First-principles data

compound & symmetry & case & functional & strain averaged over the two transverse directions [%] \\
\hline
HfMg$_{2}$O$_{6}$Ti & R3 & +1.5% uniaxial strain along [0001] & r²SCAN & -0.338 \\
BeZnGe2As4 & I-4 & -0.5% uniaxial strain along [110] & HSE06 & 0.102 \\